First-principles data

| compound | symmetry | method | result |
|---|---|---|---|
| SnGe2O6 | C2/c | SevenNet-l3i5 (machine-learned potential) | unit cell volume (36 atoms) 499.5 Å³ |
| Hf1 Mg1 O6 Sc2 | R3, No. 146 | MACE-MPA-0 (machine-learned potential) | unit-cell volume (hexagonal axes, Z = 3) 356.1 Å³ |
| BaGa | P-1 | SevenNet-0 (machine-learned potential) | unit cell volume 278.6 Å³; number of formula units Z 4 |
| Ag24 Li8 Po5 | P-3, No. 147 | DFT-r2SCAN | unit cell volume (Z = 1) 785.9 Å³ |
| Mo1 S4 Sn1 | R3m, No. 160 | vdW-DF3-opt1 | unit cell volume (hexagonal axes, 18 atoms) 355.9 Å³ |
| Be1 P2 Zr2 | P63/mmc, No. 194 | DFT-r2SCAN | conventional cell volume 155.8 Å³; number of formula units Z 2 |
| C2 Si1 Ta1 | R3m, No. 160 | DFT-PBEsol | unit cell volume (hexagonal axes, 12 atoms) 146.1 Å³ |
| Cs1 Fe1 P2 S7 | C2, No. 5 | r2SCAN+rVV10 | cell volume (22 atoms) 547.1 Å³; volume per atom 24.87 Å³ |
| Ge1 Pt1 Ru1 Si1 | Pm, No. 6 | DFT-PBE | cell volume V 122.3 Å³; number of formula units Z 2; volume per atom 15.29 Å³ |
| TaTiSiC3 | P3m1 | HISS | conventional cell volume 74.21 Å³; number of atoms in the cell 6; volume per atom 12.37 Å³ |
| Rb3CuF6 | I4/m | DFT-r2SCAN | volume of the unit cell (Z = 2) 357.0 Å³ |
| wurtzite AlAs | P63mc | r2SCAN+rVV10 | unit-cell volume (Z = 2) 90.92 Å³ |
| Ge2 Ni1 Zr2 | C2/m, No. 12 | DFT-r2SCAN | volume of the conventional unit cell (Z = 4) 337.0 Å³ |
| Cl1 Ti1 | C2/m, No. 12 | r2SCAN+U+rVV10 | unit-cell volume (Z = 4) 159.8 Å³; volume per atom 19.98 Å³ |
| LiRh2In | Fm-3m | DFT-PBEsol | unit cell volume 232.2 Å³; number of formula units Z 4 |
| Cd1 Mg2 Se5 Zn2 | R3m, No. 160 | DFT-r2SCAN | unit cell volume (hexagonal axes) 759.3 Å³; number of formula units Z 3 |